r2SCAN0 run on CdCl2-type NiI2 finished: cell volume (hexagonal axes) = 286.7 Å³, number of formula units Z = 3
r2SCAN+D3(BJ) run on trigonal InSbSe3 (No. 156) finished: cell volume (5 atoms) = 132.1 Å³
r2SCAN+rVV10 run on Sc10Se19 (P42/n) finished: cell volume = 1184 Å³, number of atoms in the cell = 58
WC run on CsN2 (I4/mmm) finished: cell volume (Z = 2) = 144.6 Å³
DFT (r2SCAN) run on open-framework Si (Si24) (No. 63) finished: cell volume = 519.6 Å³, number of atoms in the cell = 24
hybrid DFT (HSE06) run on NbGa3 (I4/mmm) finished: cell volume = 125.6 Å³, number of formula units Z = 2
DFT-PBEsol run on tetragonal AgAuIn2Sn2 intermetallic (No. 115) finished: cell volume (6 atoms) = 144.7 Å³
r2SCAN+rVV10 run on orthorhombic MoO3 (molybdenum oxide) (No. 40) finished: cell volume (Z = 4) = 198.1 Å³
DFT-PBE run on L12 Ni3Pt (No. 221) finished: cell volume (Z = 1) = 48.84 Å³
PET-MAD-S 1.6 (machine-learned potential) run on tetragonal LiLuF4 (lithium lutetium fluoride) (No. 88) finished: cell volume = 273.7 Å³, number of atoms in the cell = 24, volume per atom = 11.41 Å³
DFT-PBEsol run on tetragonal Nb2O5 (niobium oxide) (No. 139) finished: cell volume (14 atoms) = 262.3 Å³, volume per atom = 18.74 Å³
PET-OMat-S (machine-learned potential) run on Sr2MnO4 (I4/mmm) (remark: not the ground state) finished: cell volume (Z = 2) = 187.3 Å³
DFT (r2SCAN) run on trigonal NiAgBi2 intermetallic (No. 164) finished: cell volume = 90.29 Å³, number of formula units Z = 1
PET-OMat-S (machine-learned potential) run on rhombohedral Nb3MoO6 (niobium molybdenum oxide) (No. 146) finished: cell volume (hexagonal axes, Z = 3) = 356.4 Å³, volume per atom = 11.88 Å³
DFT-PBE run on monoclinic Tm2FeSi2 (thulium iron silicide) (No. 12) finished: cell volume = 364.4 Å³, number of atoms in the cell = 20
DFT-PBEsol run on cubic In3GaAs4 (indium gallium arsenide) (No. 215) finished: cell volume (8 atoms) = 214.2 Å³, volume per atom = 26.77 Å³
CHGNet 0.3.0 (machine-learned potential) run on tetragonal Hf3SnO8 (hafnium tin oxide) (No. 115) finished: cell volume (12 atoms) = 137.5 Å³, volume per atom = 11.45 Å³
hybrid DFT (HSE06) run on chalcopyrite CuGaTe2 finished: cell volume (16 atoms) = 442.1 Å³
DFT-PBEsol run on hexagonal MoPd3 intermetallic (No. 194) finished: cell volume = 116.6 Å³, number of formula units Z = 2
DFT-PBE run on rhombohedral HfZr2Ti2O10 (hafnium zirconium titanium oxide) (No. 166) finished: cell volume (hexagonal axes) = 469.4 Å³, number of atoms in the cell = 45
DFT (r2SCAN) run on rhombohedral PbV2O6 (lead vanadium oxide) (No. 160) finished: cell volume (hexagonal axes, 27 atoms) = 341.8 Å³
r2SCAN+D3(BJ) run on tetragonal GeSi5C6 (No. 115) finished: cell volume (Z = 1) = 125.8 Å³
PET-OMat-S (machine-learned potential) run on half-Heusler ErPtSb finished: cell volume = 284.5 Å³, number of atoms in the cell = 12
DFT-PBE run on tetragonal LaRh2Si2 (lanthanum rhodium silicide) (No. 139) finished: cell volume (Z = 2) = 177.3 Å³, volume per atom = 17.73 Å³